At the r2SCAN level, ordered Hf0.5Ti2.5Zn2 (space group P4/mmm) (remark: metallic, and in good metals electrons carry most of the heat) shows a bulk/shear modulus ratio of 2.00, a longitudinal acoustic velocity of 5.39 km/s, a S-wave velocity VS of 2.95 km/s, a mean acoustic wave velocity of 3.29 km/s, a Debye characteristic temperature of 388 K and a minimum lattice thermal conductivity of 0.98 W m-1 K-1. At the r2SCAN level, Al2 Hf1 O8 Sr3 (space group P-3m1) shows a bulk/shear modulus ratio of 1.82, a longitudinal acoustic velocity of 6.13 km/s, a S-wave velocity VS of 3.45 km/s, a mean acoustic wave velocity of 3.84 km/s, a Debye characteristic temperature of 476 K and a minimum lattice thermal conductivity of 1.3 W m-1 K-1.